Calculated properties

Within r2SCAN+rVV10, Pt2S3 (space group R-3m) is found to have a rigidity modulus of 39.3 GPa, a Young's modulus (Y) of 96.6 GPa, a Poisson's ratio ν of 0.23, a crystallographic density Dx of 8.99 g/cm³, a K of 40.2 GPa and an elastic anisotropy (universal index) of 3.4.